Calculated properties

Q: What does the Wannier-Mott model (on r2SCAN's masses and permittivity) give for GaSe (Pbca) (remark: by the Wannier-Mott model)?
A: The calculated binding energy of the exciton that the optical gap counts is 0.02 eV.